RuNiGeSi (P21)
functional: DFT-PBE
volume of the unit cell: 105.1 Å³
number of atoms in the cell: 8